Calculated properties

We ran r2SCAN on Lu5Rh3 [P6_3/mcm] and found that its plasma frequency is 2.55 eV, its rms Fermi velocity is 2.99 ×10⁵ m/s, its resistivity times mean free path is 26.3 ×10⁻¹⁶ Ω m², its lowest plasma frequency is 2.46 eV, its highest plasma frequency is 2.73 eV and its resistivity times mean free path along best axis is 22.2 ×10⁻¹⁶ Ω m².
We ran r2SCAN on LaPt4Ga2Al [R-3m] and found that its plasma frequency is 4.73 eV, its rms Fermi velocity is 7.85 ×10⁵ m/s, its resistivity times mean free path is 18.4 ×10⁻¹⁶ Ω m², its lowest plasma frequency is 2.80 eV, its highest plasma frequency is 5.44 eV and its resistivity times mean free path along best axis is 13.9 ×10⁻¹⁶ Ω m².
When YNi2Ga3 [Cmcm] is calculated with r2SCAN, the plasma frequency is 3.81 eV, the rms Fermi velocity is 4.39 ×10⁵ m/s, the resistivity times mean free path is 16.3 ×10⁻¹⁶ Ω m², the lowest plasma frequency is 3.22 eV, the highest plasma frequency is 4.17 eV and the resistivity times mean free path along best axis is 13.6 ×10⁻¹⁶ Ω m².
We ran r2SCAN on ZrPd8Bi2 [P-1] and found that its plasma frequency is 3.50 eV, its rms Fermi velocity is 4.15 ×10⁵ m/s, its resistivity times mean free path is 18.4 ×10⁻¹⁶ Ω m², its lowest plasma frequency is 3.17 eV, its highest plasma frequency is 3.90 eV and its resistivity times mean free path along best axis is 15.5 ×10⁻¹⁶ Ω m².
When PuB2 [P6/mmm] is calculated with r2SCAN, the plasma frequency is 3.82 eV, the rms Fermi velocity is 2.90 ×10⁵ m/s, the resistivity times mean free path is 10.9 ×10⁻¹⁶ Ω m², the lowest plasma frequency is 3.35 eV, the highest plasma frequency is 4.03 eV and the resistivity times mean free path along best axis is 9.86 ×10⁻¹⁶ Ω m².
When Y6P5S [C2/m] is calculated with r2SCAN, the plasma frequency is 3.43 eV, the rms Fermi velocity is 7.96 ×10⁵ m/s, the resistivity times mean free path is 33.7 ×10⁻¹⁶ Ω m², the lowest plasma frequency is 3.36 eV, the highest plasma frequency is 3.53 eV and the resistivity times mean free path along best axis is 31.7 ×10⁻¹⁶ Ω m².
When Ce6Mg23Sn [Fm-3m] is calculated with r2SCAN, the plasma frequency is 1.85 eV, the rms Fermi velocity is 2.14 ×10⁵ m/s, the resistivity times mean free path is 34.3 ×10⁻¹⁶ Ω m² and the spin polarisation of current is 4 %.
When CaPt3O4 [Pm-3n] is calculated with r2SCAN, the plasma frequency is 1.73 eV, the rms Fermi velocity is 3.50 ×10⁵ m/s and the resistivity times mean free path is 62.8 ×10⁻¹⁶ Ω m².
We ran r2SCAN on SrAl3Ge [I4mm] and found that its plasma frequency is 5.02 eV, its rms Fermi velocity is 6.52 ×10⁵ m/s, its resistivity times mean free path is 14.4 ×10⁻¹⁶ Ω m², its lowest plasma frequency is 3.49 eV, its highest plasma frequency is 5.63 eV and its resistivity times mean free path along best axis is 12.0 ×10⁻¹⁶ Ω m².
We ran r2SCAN on MgPdPtGa [F-43m] and found that its plasma frequency is 7.54 eV, its rms Fermi velocity is 9.32 ×10⁵ m/s and its resistivity times mean free path is 8.29 ×10⁻¹⁶ Ω m².
When HfPd2Zn [Fm-3m] is calculated with r2SCAN, the plasma frequency is 5.73 eV, the rms Fermi velocity is 6.36 ×10⁵ m/s and the resistivity times mean free path is 9.80 ×10⁻¹⁶ Ω m².
When Fe4Pt5 [I4/mmm] is calculated with r2SCAN, the plasma frequency is 5.22 eV, the rms Fermi velocity is 4.45 ×10⁵ m/s, the resistivity times mean free path is 11.8 ×10⁻¹⁶ Ω m², the lowest plasma frequency is 5.10 eV, the highest plasma frequency is 5.45 eV and the resistivity times mean free path along best axis is 9.37 ×10⁻¹⁶ Ω m².
When Ti4Mo2C3Sb3 [C2/c] is calculated with r2SCAN, the plasma frequency is 2.76 eV, the rms Fermi velocity is 3.08 ×10⁵ m/s, the resistivity times mean free path is 21.6 ×10⁻¹⁶ Ω m², the lowest plasma frequency is 2.57 eV, the highest plasma frequency is 3.06 eV and the resistivity times mean free path along best axis is 18.6 ×10⁻¹⁶ Ω m².
We ran r2SCAN+rVV10 on Ca2Sc2Sb2P [I4/mmm] and found that its plasma frequency is 2.27 eV, its rms Fermi velocity is 2.97 ×10⁵ m/s, its resistivity times mean free path is 30.5 ×10⁻¹⁶ Ω m², its lowest plasma frequency is 1.03 eV, its highest plasma frequency is 2.69 eV and its resistivity times mean free path along best axis is 22.0 ×10⁻¹⁶ Ω m².
When Ag4InP10 [R3m] is calculated with r2SCAN, the plasma frequency is 2.29 eV, the rms Fermi velocity is 3.44 ×10⁵ m/s, the resistivity times mean free path is 33.6 ×10⁻¹⁶ Ω m², the lowest plasma frequency is 1.55 eV, the highest plasma frequency is 2.58 eV and the resistivity times mean free path along best axis is 26.8 ×10⁻¹⁶ Ω m².
We ran r2SCAN+rVV10 on PaOTe [P4/nmm] and found that its plasma frequency is 1.04 eV, its rms Fermi velocity is 1.62 ×10⁵ m/s, its resistivity times mean free path is 78.9 ×10⁻¹⁶ Ω m², its lowest plasma frequency is 0.85 eV, its highest plasma frequency is 1.12 eV and its resistivity times mean free path along best axis is 68.8 ×10⁻¹⁶ Ω m².